Computed values

## hexagonal Mg2NiSi (P6_3/mmc, No. 194)
DFT-r2SCAN results
volume of the unit cell (Z = 2): 125.0 Å³

## cubic Nb6AlSb (Pm-3, No. 200)
PET-MAD-S 1.6 (machine-learned potential) results
volume of the unit cell (Z = 1): 144.9 Å³
volume per atom: 18.12 Å³

## Fe3Al2Si3 (P-1)
SevenNet-0 (machine-learned potential) results
volume of the unit cell (16 atoms): 195.4 Å³

## rhombohedral CaCu4P2 (R-3m, No. 166)
DFT-PBEsol results
volume of the unit cell (hexagonal axes): 301.3 Å³
number of atoms in the cell: 21

## monoclinic AuIn6Bi2 (P2/m, No. 10)
r²SCAN+rVV10 results
volume of the unit cell (Z = 1): 257.0 Å³
volume per atom: 28.56 Å³

## rhombohedral La2PtPd (R-3m, No. 166)
DFT-r2SCAN results
volume of the unit cell (hexagonal axes, Z = 3): 326.7 Å³

## tetragonal LaB4 (P4/mbm, No. 127)
DFT-r2SCAN results
volume of the unit cell: 224.6 Å³
number of atoms in the cell: 20

## orthorhombic InAlN2 (Pmm2, No. 25)
DFT-r2SCAN results
volume of the unit cell: 153.6 Å³
number of formula units Z: 3

## tetragonal Zn3MoN4 (I-42m, No. 121)
r²SCANh results
volume of the unit cell (16 atoms): 192.2 Å³
volume per atom: 12.01 Å³

## cubic Ag2ZnGe (F-43m, No. 216)
DFT-PBEsol results
volume of the unit cell: 266.6 Å³
number of formula units Z: 4

## hexagonal Ti3Ir2PtAl3 (P-62m, No. 189)
DFT-r2SCAN results
volume of the unit cell (9 atoms): 138.1 Å³

## HBr phase III (Cmc21)
optB86b-vdW results
volume of the unit cell (8 atoms): 174.3 Å³

## zinc-blende BP (F-43m, No. 216)
MACE-MPA-0 (machine-learned potential) results
volume of the unit cell: 92.87 Å³
number of formula units Z: 4

## Cd4SSe3 (Pmmm)
DFT-HSE06 results
volume of the unit cell: 178.5 Å³
number of formula units Z: 1

## GaAl4N5 (R3m)
GAM results
volume of the unit cell (hexagonal axes): 326.6 Å³
number of formula units Z: 3

## La2V5Sb3 (R3m)
r²SCAN+rVV10 results
volume of the unit cell (hexagonal axes, 120 atoms): 2670 Å³